Calculations on tetragonal Be6SiO8 in I-42m (temperature: 300) with Boltzmann equation in r2SCAN yield a direction-averaged lattice contribution to the thermal conductivity at room temperature from Boltzmann transport theory at the r2SCAN level of 100.54 W/mK, a κ_lat along the lowest-conductivity axis (T = 300 K, r²SCAN) of 95.7 W/mK, a ratio of κL in the most conductive direction to that in the least conductive at room temperature (Boltzmann transport, r²SCAN) of 1.08, a r2SCAN BTE mode-averaged phonon linewidth normalized by frequency at room temperature of 0.25 % and a relative coherence contribution to the lattice thermal conductivity at room temperature (BTE, r2SCAN) of 0.61 %.
With Boltzmann equation in r2SCAN, we obtain for monoclinic LiAgCdSnSe4 in Pc (temperature: 300) a direction-averaged lattice contribution to the thermal conductivity at room temperature from Boltzmann transport theory at the r2SCAN level of 1.21 W/mK, a 300 K lattice thermal conductivity (LTC) in the lowest-κ direction from r2SCAN Boltzmann transport calculations of 1.07 W/mK, a ratio of κL in the most conductive direction to that in the least conductive at room temperature (Boltzmann transport, r²SCAN) of 1.25, a r2SCAN average phonon linewidth-to-frequency ratio at room temperature of 3.4 % and a relative coherence contribution to the lattice thermal conductivity at room temperature (BTE, r2SCAN) of 7.47 %.